hafnon (hafnium silicate), Hf-site vacancy neighboring substitutional Ti on the Hf site by DFT (r2SCAN) (remark: Ti_Hf–v_Hf(-5) may not be converged; v_Hf(-4) may not be converged) -> binding energy (positive if they attract) (Ti_Hf(-1) + v_Hf(-4) → Ti_Hf–v_Hf(-5)) -1.20 eV
monoclinic hafnium oxide, substitutional Sr on the Hf site neighboring substitutional Sn on the Hf site by hybrid DFT (HSE06) (remark: the host may rearrange around Sn_Hf–Sr_Hf(+1); a lower state of Sn_Hf–Sr_Hf(+1) may be missing; the host may rearrange around Sr_Hf(+1)) -> binding energy (positive if they attract) (Sn_Hf(0) + Sr_Hf(+1) → Sn_Hf–Sr_Hf(+1)) 0.31 eV
monoclinic zirconia, substitutional Ta on the Zr site neighboring substitutional Ge on the Zr site by DFT (r2SCAN) (remark: some electrons of Ge_Zr–Ta_Zr(-2) may be the host's own) -> binding energy (positive if they attract) (Ge_Zr(-2) + Ta_Zr(0) → Ge_Zr–Ta_Zr(-2)) 0.12 eV
rutile GeO2 in P42/mnm, Al on Ge's site next to interstitial H by DFT (r2SCAN) -> binding energy (positive if they attract) (Al_Ge(-1) + H_i(+1) → Al_Ge–H_i(0)) 0.57 eV
zinc blende ZnSe in F-43m, cubic, substitutional Li on the Zn site neighboring substitutional In on the Zn site by hybrid DFT (HSE06) -> binding energy (positive if they attract) (Fermi level at the valence band's top) 0.41 eV, binding energy (positive if they attract) (Fermi level at mid-gap) 0.41 eV, binding energy (positive if they attract) (Fermi level at the conduction band's bottom) 0.41 eV, binding energy (positive if they attract) (between neutral defects) 2.82 eV
zinc blende cadmium telluride, substitutional In on the Cd site neighboring substitutional As on the Te site by hybrid DFT (HSE06) -> binding energy (positive if they attract) (As_Te(-1) + In_Cd(+1) → As_Te–In_Cd(0)) 0.62 eV
B4 zinc oxide, O-site vacancy neighboring substitutional Si on the Zn site by PBE0 -> binding energy (positive if they attract) (Si_Zn(+2) + v_O(0) → Si_Zn–v_O(+2)) -1.17 eV
A-type lanthanum oxide, substitutional Zr on the La site neighboring substitutional N on the O site by DFT (r2SCAN) (remark: the host may rearrange around N_O–Zr_La(+6); N_O–Zr_La(+6) may not be converged; the host may rearrange around N_O(+5); N_O(+5) may not be converged) -> binding energy (positive if they attract) (N_O(+5) + Zr_La(+1) → N_O–Zr_La(+6)) 0.37 eV
diamond cubic silicon in Fd-3m, cubic, B-vacancy complex by hybrid DFT (HSE06) -> binding energy (positive if they attract) (Fermi level at the valence band's top) 0.86 eV, binding energy (positive if they attract) (Fermi level at mid-gap) 0.29 eV, binding energy (positive if they attract) (between neutral defects) 0.86 eV
cuprite (cuprous oxide), H interstitial neighboring substitutional Mg on the Cu site by hybrid DFT (HSE06) (remark: the host may rearrange around Mg_Cu–H_i(0); the host may rearrange around H_i(-1)) -> binding energy (positive if they attract) (Mg_Cu(+1) + H_i(-1) → Mg_Cu–H_i(0)) 2.02 eV
monoclinic InGaZnO4 (IGZO) in P2/m, monoclinic, substitutional Si on the Ga site neighboring a Ga-on-Zn antisite, compositionally ordered alloy by DFT (r2SCAN) -> binding energy (positive if they attract) (Ga_Zn(+1) + Si_Ga(+1) → Ga_Zn–Si_Ga(+2)) -0.26 eV
alpha-calcium fluoride, F self-interstitial neighboring the F self-interstitial by hybrid DFT (HSE06) -> binding energy (positive if they attract) (Fermi level at mid-gap) -0.21 eV, binding energy (positive if they attract) (Fermi level at the conduction band's bottom) -0.21 eV, binding energy (positive if they attract) (between neutral defects) 0.15 eV
zinc-blende GaSb in F-43m, Be on Ga's site next to Zn on Ga's site by hybrid DFT (HSE06) -> binding energy (positive if they attract) (Fermi level at the valence band's top) -0.23 eV, binding energy (positive if they attract) (Fermi level at mid-gap) -0.23 eV, binding energy (positive if they attract) (Fermi level at the conduction band's bottom) -0.23 eV, binding energy (positive if they attract) (between neutral defects) -0.23 eV
α-gallium nitride, substitutional O on the N site neighboring substitutional C on the N site by hybrid DFT (HSE06) -> binding energy (positive if they attract) (C_N(0) + O_N(+1) → C_N–O_N(+1)) 0.12 eV, binding energy (positive if they attract) (C_N(-1) + O_N(+1) → C_N–O_N(0)) 0.52 eV
4H-silicon carbide, O interstitial neighboring the C self-interstitial by hybrid DFT (HSE06) -> binding energy (positive if they attract) (C_i(+2) + O_i(0) → C_i–O_i(+2)) 2.97 eV, binding energy (positive if they attract) (C_i(+1) + O_i(0) → C_i–O_i(+1)) 2.83 eV, binding energy (positive if they attract) (C_i(0) + O_i(0) → C_i–O_i(0)) 2.40 eV, binding energy (positive if they attract) (C_i(-1) + O_i(0) → C_i–O_i(-1)) 2.19 eV, binding energy (positive if they attract) (C_i(0) + O_i(-2) → C_i–O_i(-2)) 1.70 eV
theta-alumina, Al-site vacancy neighboring substitutional Ga on the Al site by hybrid DFT (HSE06) (remark: the host may rearrange around v_Al(+1)) -> binding energy (positive if they attract) (Ga_Al(0) + v_Al(+1) → Ga_Al–v_Al(+1)) -0.69 eV
β-Ga2O3 in C2/m, Ca on Ga's site next to Li on Ga's site by hybrid DFT (HSE06) -> binding energy (positive if they attract) (Fermi level at mid-gap) -0.27 eV, binding energy (positive if they attract) (Fermi level at the conduction band's bottom) -0.88 eV, binding energy (positive if they attract) (between neutral defects) 1.84 eV
cubic yttrium oxide, substitutional N on the O site neighboring substitutional Ge on the Y site by DFT (r2SCAN) -> binding energy (positive if they attract) (Ge_Y(+1) + N_O(+3) → Ge_Y–N_O(+4)) 1.01 eV, binding energy (positive if they attract) (Ge_Y(+1) + N_O(+2) → Ge_Y–N_O(+3)) 1.14 eV, binding energy (positive if they attract) (Ge_Y(+1) + N_O(0) → Ge_Y–N_O(+1)) 1.04 eV, binding energy (positive if they attract) (Ge_Y(+1) + N_O(-1) → Ge_Y–N_O(0)) 1.37 eV, binding energy (positive if they attract) (Ge_Y(-1) + N_O(-1) → Ge_Y–N_O(-2)) 0.44 eV
ordered Hf0.5Zr0.5O2 in Pc, monoclinic, substitutional Ga on the Hf site neighboring substitutional Al on the Hf site, compositionally ordered alloy by hybrid DFT (HSE06) (remark: some electrons of Al_Hf–Ga_Hf(-4) may be the host's own; Al_Hf–Ga_Hf(-4) may not be converged; some electrons of Ga_Hf(-3) may be the host's own; the host may rearrange around Ga_Hf(-3)) -> binding energy (positive if they attract) (Al_Hf(-1) + Ga_Hf(-3) → Al_Hf–Ga_Hf(-4)) 0.26 eV
alpha-quartz silica in P3221, trigonal, substitutional C on the Si site neighboring substitutional As on the Si site by PBE0 -> binding energy (positive if they attract) (As_Si(+1) + C_Si(0) → As_Si–C_Si(+1)) 0.41 eV
sinoite (disilicon dinitride oxide), substitutional B on the Si site neighboring substitutional B on the Si site by hybrid DFT (HSE06) -> binding energy (positive if they attract) (Fermi level at mid-gap) -0.87 eV, binding energy (positive if they attract) (Fermi level at the conduction band's bottom) -0.87 eV
cubic C (carbon) in Fd-3m, cubic, C self-interstitial neighboring Be on a lattice site by DFT (r2SCAN) (remark: Be_C–C_i(0) has rearranged away from the named sites) -> binding energy (positive if they attract) (Be_C(-1) + C_i(+1) → Be_C–C_i(0)) 5.90 eV
cubic MgO (magnesium oxide) in Fm-3m, cubic, substitutional Ti on the Mg site neighboring substitutional Li on the Mg site by PBE0 -> binding energy (positive if they attract) (Li_Mg(-1) + Ti_Mg(+2) → Li_Mg–Ti_Mg(+1)) 1.00 eV, binding energy (positive if they attract) (Li_Mg(-1) + Ti_Mg(+1) → Li_Mg–Ti_Mg(0)) 0.54 eV, binding energy (positive if they attract) (Li_Mg(-1) + Ti_Mg(0) → Li_Mg–Ti_Mg(-1)) 0.08 eV
zinc blende ZnTe, substitutional N on the Te site neighboring substitutional Cl on the Te site by hybrid DFT (HSE06) -> binding energy (positive if they attract) (Fermi level at the valence band's top) 0.54 eV, binding energy (positive if they attract) (Fermi level at mid-gap) 0.54 eV, binding energy (positive if they attract) (between neutral defects) 2.78 eV
bixbyite indium oxide, substitutional Sn on the In site neighboring substitutional Mg on the In site by DFT (r2SCAN) -> binding energy (positive if they attract) (Mg_In(0) + Sn_In(+1) → Mg_In–Sn_In(+1)) 0.15 eV, binding energy (positive if they attract) (Mg_In(-1) + Sn_In(+1) → Mg_In–Sn_In(0)) 0.40 eV
beta-silicon nitride in P63/m, hexagonal, substitutional Ge on the Si site neighboring substitutional C on the Si site by hybrid DFT (HSE06) -> binding energy (positive if they attract) (C_Si(+1) + Ge_Si(0) → C_Si–Ge_Si(+1)) 0.27 eV, binding energy (positive if they attract) (C_Si(0) + Ge_Si(0) → C_Si–Ge_Si(0)) 0.15 eV, binding energy (positive if they attract) (C_Si(-1) + Ge_Si(0) → C_Si–Ge_Si(-1)) 0.34 eV, binding energy (positive if they attract) (C_Si(-2) + Ge_Si(0) → C_Si–Ge_Si(-2)) 0.36 eV
diamond-cubic germanium, H interstitial neighboring P on a lattice site by hybrid DFT (HSE06) -> binding energy (positive if they attract) (P_Ge(+1) + H_i(-1) → P_Ge–H_i(0)) 0.82 eV
rutile tin dioxide, O-site vacancy neighboring substitutional N on the O site by DFT (r2SCAN) -> binding energy (positive if they attract) (N_O(0) + v_O(+2) → N_O–v_O(+2)) 0.38 eV, binding energy (positive if they attract) (N_O(0) + v_O(+1) → N_O–v_O(+1)) 1.21 eV
alpha-tin monoxide in P4/nmm, tetragonal, H interstitial neighboring substitutional Ga on the Sn site by DFT (r2SCAN) -> binding energy (positive if they attract) (Ga_Sn(-1) + H_i(+1) → Ga_Sn–H_i(0)) 2.07 eV
2H-WS2 in P63/mmc, C on S's site next to C on S's site by DFT (r2SCAN) -> binding energy (positive if they attract) (C_S(0) + C_S(0) → C_S–C_S(0)) 0.64 eV, binding energy (positive if they attract) (C_S(-1) + C_S(0) → C_S–C_S(-1)) 0.73 eV, binding energy (positive if they attract) (C_S(-1) + C_S(-1) → C_S–C_S(-2)) 0.34 eV
zinc blende indium phosphide in F-43m, cubic, P-on-In antisite neighboring substitutional N on the P site by hybrid DFT (HSE06) -> binding energy (positive if they attract) (N_P(0) + P_In(+2) → N_P–P_In(+2)) -0.05 eV, binding energy (positive if they attract) (N_P(0) + P_In(0) → N_P–P_In(0)) 0.76 eV
wurtzite aluminum nitride in P63mc, hexagonal, N self-interstitial neighboring substitutional Ga on the Al site by PBE0 -> binding energy (positive if they attract) (Ga_Al(0) + N_i(+3) → Ga_Al–N_i(+3)) 0.28 eV, binding energy (positive if they attract) (Ga_Al(0) + N_i(+2) → Ga_Al–N_i(+2)) 0.18 eV, binding energy (positive if they attract) (Ga_Al(0) + N_i(+1) → Ga_Al–N_i(+1)) -0.01 eV, binding energy (positive if they attract) (Ga_Al(0) + N_i(0) → Ga_Al–N_i(0)) -0.08 eV, binding energy (positive if they attract) (Ga_Al(0) + N_i(-1) → Ga_Al–N_i(-1)) -0.06 eV, binding energy (positive if they attract) (Ga_Al(0) + N_i(-3) → Ga_Al–N_i(-3)) 0.01 eV